Calculated properties

r²SCAN+rVV10 run on HfZrSe6 (P-1) finished: volume of the unit cell = 381.5 Å³, number of formula units Z = 2